monoclinic nickel palladium arsenide (NiPd$_5$As$_4$) (C2/m); r²SCAN; conventional cell volume 322.4 Å³; number of formula units Z 2
Y3SeS2 (Immm); PET-MAD-S 1.6 (machine-learned potential); conventional cell volume (12 atoms) 264.5 Å³